| compound | symmetry | case | functional | surface ionization energy [eV] |
|---|---|---|---|---|
| TeF4 | P212121 | (102) surface, ending in half a plane of F over F (out of Te2F3), Te (out of Te2F3), F, half a plane of F and F, from the bulk band edges | r2SCAN+rVV10 | 8.83 |
| ordered Sb$_2$Se$_{1.5}$S$_{1.5}$ (001) surface | No. 11 | terminated by Se over Sb and S, from the bulk band edges | r2SCAN+rVV10 | 5.42 |